Crystal	Symmetry	Method	Remark	Result
BeCd3Te3Se	R3m	DFT (r2SCAN)	-	unit cell volume (hexagonal axes) 721.4 Å³; number of formula units Z 3
C36H22Br3N10	P-1, no. 2	HSE06+D3(BJ)	-	unit cell volume 849.9 Å³; number of atoms in the cell 71; volume per atom 11.97 Å³
PbCdSn2Se4	C2/m, no. 12	DFT (PBEsol)	-	unit cell volume 415.1 Å³; number of formula units Z 2
LaEuRu4Al6	P6/mmm	MACE-MPA-0 (machine-learned potential)	-	unit cell volume (12 atoms) 215.6 Å³
Ge2SiS6	Ccce, no. 68	r²SCAN+rVV10	-	unit cell volume (Z = 4) 783.0 Å³
trirutile Ta2VO6	-	DFT (PBEsol)	not the ground state	unit cell volume 203.9 Å³; number of atoms in the cell 18
LaHf3As4	R-3m, no. 166	r²SCAN+rVV10	-	unit cell volume (hexagonal axes, Z = 3) 523.9 Å³; volume per atom 21.83 Å³
Sr2Gd2Pd5P5	Cmcm, no. 63	PBE+U	-	unit cell volume 1094 Å³; number of formula units Z 4
NiZnTe	P4/nmm, no. 129	r²SCAN+rVV10	-	unit cell volume (6 atoms) 102.6 Å³
Ti2NbAl9	Fmmm	r²SCAN+D3(BJ)	-	unit cell volume 740.3 Å³; number of formula units Z 4
Sc4GaTe	P4/nmm, no. 129	r²SCAN+rVV10	-	unit cell volume 262.3 Å³; number of formula units Z 2; volume per atom 21.86 Å³
TiGeO4	I-4m2	DFT (PBEsol)	-	unit cell volume (Z = 2) 132.7 Å³
SrTiF6	R-3m, no. 166	DFT (r2SCAN)	-	unit cell volume (hexagonal axes) 309.8 Å³; number of atoms in the cell 24
MoCl3	Pm-3m, no. 221	DFT (PBEsol)	-	unit cell volume 105.2 Å³; number of atoms in the cell 4; volume per atom 26.31 Å³
triclinic tetrathiafulvalene (C6H4S4)	-	r²SCAN+D3(BJ)	-	unit cell volume 793.5 Å³; number of formula units Z 4
KScBr4	C2/c, no. 15	r²SCAN+rVV10	-	unit cell volume 780.0 Å³; number of formula units Z 4; volume per atom 32.50 Å³
AgSbSn	R-3m, no. 166	DFT (PBEsol)	-	unit cell volume (hexagonal axes) 455.8 Å³; number of atoms in the cell 18
RbKNaSb	P63mc, no. 186	PET-MAD-S 1.6 (machine-learned potential)	-	unit cell volume (8 atoms) 319.4 Å³; volume per atom 39.93 Å³
Li2TlRhO4	P2/m, no. 10	hybrid DFT (HSE06)	-	unit cell volume 84.50 Å³; number of formula units Z 1
Hf	Fm-3m, no. 225	MACE-MPA-0 (machine-learned potential)	-	unit cell volume (4 atoms) 88.94 Å³
LiSb2Te4	R3m, no. 160	DFT (r2SCAN)	-	unit cell volume (hexagonal axes, Z = 3) 626.4 Å³; volume per atom 29.83 Å³
Li2Fe2NbO6	P1, no. 1	r²SCAN+U	-	unit cell volume (11 atoms) 110.4 Å³; volume per atom 10.04 Å³
TiNbGe	P4/nmm, no. 129	DFT (r2SCAN)	-	unit cell volume 98.06 Å³; number of formula units Z 2
D019 Ti3Al	-	DFT (r2SCAN)	-	unit cell volume (8 atoms) 132.4 Å³